Crystal & Space group & Method & Remark & Result \\
\hline
ilmenite-type ZnSiO3 & R-3 & WC & - & cell volume V (hexagonal axes, 30 atoms) 271.4 Å³ \\
tetragonal Cd$_{2}$TeSe & P-4m2, no. 115 & r2SCAN+rVV10 & - & unit cell volume 125.6 Å³; number of atoms in the cell 4 \\
tetragonal Mo$_{2}$Fe$_{3}$Al & P4/mmm, no. 123 & DFT-r2SCAN & doubtful & volume of the unit cell (Z = 1) 77.05 Å³ \\
monoclinic Ta$_{3}$Ge$_{4}$Si$_{2}$ & C2, no. 5 & DFT-PBEsol & - & unit-cell volume (Z = 2) 276.3 Å³; volume per atom 15.35 Å³ \\
TaNbSiTe4 & P21/c & r2SCAN+rVV10 & - & conventional cell volume (Z = 8) 1458 Å³ \\
monoclinic InGa$_{2}$AlSbAs$_{3}$ & Cm, no. 8 & DFT-PBE & - & conventional cell volume 425.0 Å³; number of atoms in the cell 16 \\
tetragonal TiIn & P4/mmm, no. 123 & DFT-PBEsol & - & cell volume V (Z = 1) 36.84 Å³; volume per atom 18.42 Å³ \\
orthorhombic Mg$_{3}$Hf$_{2}$ZrNi$_{3}$ & Amm2, no. 38 & SevenNet-0 (machine-learned potential) & - & unit cell volume (Z = 2) 308.8 Å³ \\
FeOCl-type TiNI & - & r2SCAN+D4 & - & volume of the unit cell 126.4 Å³; number of formula units Z 2 \\
rhombohedral HgZn$_{3}$Se$_{3}$Te & R3m, no. 160 & Stillinger-Weber (force field) & - & unit cell volume (hexagonal axes) 608.9 Å³; number of formula units Z 3 \\
Rb2LiMnH6 & P-3m1 & DFT-r2SCAN & - & conventional cell volume 147.0 Å³; number of formula units Z 1 \\
FeCo4 & I4/mmm & MACE-MPA-0 (machine-learned potential) & - & cell volume (10 atoms) 112.1 Å³ \\
hexagonal Y$_{2}$TiAg$_{6}$ & P6/mmm, no. 191 & MACE-MPA-0 (machine-learned potential) & - & unit cell volume (Z = 1) 188.9 Å³ \\
rhombohedral Ho$_{2}$Sc & R-3m, no. 166 & DFT-r2SCAN & - & volume of the unit cell (hexagonal axes, 9 atoms) 263.7 Å³ \\
triclinic KBa$_{7}$Sr$_{7}$Gd(O$_{2}$)$_{16}$ & P1, no. 1 & DFT-r2SCAN & - & unit cell volume (48 atoms) 745.4 Å³; volume per atom 15.53 Å³ \\
monoclinic CsLaTe$_{2}$ & C2/m, no. 12 & DFT-PBEsol & - & conventional cell volume 333.8 Å³; number of atoms in the cell 8; volume per atom 41.73 Å³ \\
rhombohedral CaSnN2 & R-3m & DFT-PBEsol & - & unit-cell volume (hexagonal axes, 12 atoms) 155.9 Å³ \\
rhombohedral In$_{7}$P$_{2}$As$_{5}$ & R3m, no. 160 & DFT-r2SCAN & - & cell volume V (hexagonal axes, 42 atoms) 1163 Å³ \\
orthorhombic Dy$_{3}$Pd$_{2}$Ga$_{9}$ & Immm, no. 71 & DFT-r2SCAN & - & cell volume V (28 atoms) 500.1 Å³; volume per atom 17.86 Å³ \\
WMn3Al4Si4 & C2 & DFT-r2SCAN & - & unit cell volume 312.7 Å³; number of formula units Z 2; volume per atom 13.03 Å³ \\
diamond-cubic Ge & Fd-3m, no. 227 & GFN1-xTB (tight binding) & - & unit cell volume (8 atoms) 195.2 Å³ \\
rhombohedral PbBi$_{2}$HfO$_{6}$ & R3, no. 146 & DFT-PBEsol & - & conventional cell volume (hexagonal axes, 30 atoms) 464.9 Å³ \\
orthorhombic MgRu$_{2}$P & Cmcm, no. 63 & DFT-r2SCAN & - & cell volume V 228.2 Å³; number of atoms in the cell 16; volume per atom 14.26 Å³ \\
rhombohedral Y$_{2}$AsTe & R-3m, no. 166 & DFT-HSE06 & - & unit cell volume (hexagonal axes) 320.4 Å³; number of formula units Z 3; volume per atom 26.70 Å³ \\
BaTiS3 & P63/mmc & PET-OMat-S (machine-learned potential) & - & unit cell volume (10 atoms) 233.8 Å³ \\
tetragonal Ba$_{3}$InIrO$_{3}$ & P4/nmm, no. 129 & DFT-r2SCAN & - & unit cell volume 340.8 Å³; number of formula units Z 2 \\
tetragonal BeAl$_{2}$SiN$_{4}$ & I-42m, no. 121 & SevenNet-0 (machine-learned potential) & - & conventional cell volume (Z = 2) 153.3 Å³ \\
Ba3Bi2Zn2Sc2O5 & I4/mmm & DFT-r2SCAN & - & unit-cell volume (28 atoms) 550.8 Å³ \\
monoclinic RbTlZnI$_{4}$ & P2$_{1}$/m, no. 11 & r2SCAN+rVV10 & - & unit cell volume 562.8 Å³; number of formula units Z 2; volume per atom 40.20 Å³ \\
Ti2VB8 & C2/m & DFT-r2SCAN & - & cell volume 175.8 Å³; number of formula units Z 2; volume per atom 7.990 Å³ \\
monoclinic Fe$_{4}$Pt$_{4}$AlGa & P2/m, no. 10 & MACE-MPA-0 (machine-learned potential) & - & volume of the conventional unit cell 140.5 Å³; number of formula units Z 1 \\
tetragonal TaNi$_{3}$ & - & DFT-PBE & - & cell volume V 99.17 Å³; number of atoms in the cell 8 \\